DFT results

At the r²SCAN+rVV10 level, patronite VS₄ shows a net magnetic moment per f.u. of 0.00 Bohr magnetons.
According to DFT (r2SCAN), monoclinic BiBeO(PO₄) [#14] has a net magnetic moment per f.u. of 0.00 Bohr magnetons.
At the DFT (PBEsol) level, orthorhombic CrMn₂Se₃ [#71] (remark: another spin order may be lower) shows a net magnetic moment per f.u. of 12.72 Bohr magnetons.
At the r²SCAN+rVV10 level, monoclinic Ag₃BiI₆ [#12] shows a net magnetic moment per f.u. of 0.00 Bohr magnetons.
According to DFT (r2SCAN), trigonal Na₂MnN₂ [#164] has a net magnetic moment per f.u. of 2.37 Bohr magnetons.
At the r²SCAN+U level, MnSeO3 [Pnma] shows a net magnetic moment per f.u. of 0.00 Bohr magnetons.
At the DFT (r2SCAN) level, triclinic Li₆Zn₃P₄S₁₆ [#1] shows a net magnetic moment per f.u. of 0.00 Bohr magnetons.
According to r²SCAN+U, ScPuO5 [C2/c] has a net magnetic moment per f.u. of 0.00 Bohr magnetons.
At the DFT (r2SCAN) level, tetragonal ZrPd₅Al₄ [#123] shows a net magnetic moment per f.u. of 0.13 Bohr magnetons.
According to r²SCAN+D4, tetragonal BiZnO₂I [#99] has a net magnetic moment per f.u. of 0.00 Bohr magnetons.
At the r²SCAN+U level, monoclinic Lu₂VO₅ [#11] shows a net magnetic moment per f.u. of 0.00 Bohr magnetons.
At the r²SCAN+U level, tetragonal Ca₂CuF₆ [#136] shows a net magnetic moment per f.u. of 1.00 Bohr magnetons.
At the r²SCAN+rVV10 level, Cs2PtAs2 [Cmcm] shows a net magnetic moment per f.u. of 0.00 Bohr magnetons.
According to DFT (r2SCAN), cubic Ti₁₅CrC₁₆ [#229] has a net magnetic moment per f.u. of 0.00 Bohr magnetons.
At the r²SCAN+rVV10 level, orthorhombic MnFe₂PtNi₄ [#38] (remark: another spin order may be lower) shows a net magnetic moment per f.u. of 13.28 Bohr magnetons.
According to DFT (r2SCAN), DyRh4Tl3 [Im-3m] (remark: 4f moments left out; the magnetic order is undecided) has a net magnetic moment per f.u. of 0.49 Bohr magnetons.
According to r²SCAN+rVV10, trigonal ScGaS₃ [#164] has a net magnetic moment per f.u. of 0.00 Bohr magnetons.
At the DFT (r2SCAN) level, CaNbRu [P4/nmm] shows a net magnetic moment per f.u. of 0.40 Bohr magnetons.
According to PBE+U, tetragonal Sr₂LuNi₃O₈ [#123] (remark: another spin order may be lower) has a net magnetic moment per f.u. of 3.00 Bohr magnetons.
At the r²SCANh level, rocksalt CaTe shows a net magnetic moment per f.u. of 0.00 Bohr magnetons.
At the r²SCAN+rVV10 level, tetragonal Ta₇HgS₂ [#123] shows a net magnetic moment per f.u. of 0.00 Bohr magnetons.
According to DFT (PBE), orthorhombic Rb₃AgSn₄ [#59] has a net magnetic moment per f.u. of 0.00 Bohr magnetons.
At the DFT (r2SCAN) level, hexagonal Lu₃Ni₇B₂ [#194] shows a net magnetic moment per f.u. of 0.00 Bohr magnetons.
At the r²SCAN+U level, CaPu(BO3)2 [R-3] shows a net magnetic moment per f.u. of 4.0 Bohr magnetons.